Calculated properties

crystal; symmetry; method; conduction-band effective mass [mₑ]
KLi2CeSb2; P-3m1; r²SCAN+rVV10; 1.40
Rb3PbMg2Cl9; P-3m1, trigonal; r²SCAN+rVV10; 0.47
GaF3·3H2O; R3m, rhombohedral; r²SCAN+rVV10; 0.53
AsSe2; C2/m, monoclinic; r²SCAN+rVV10; 0.30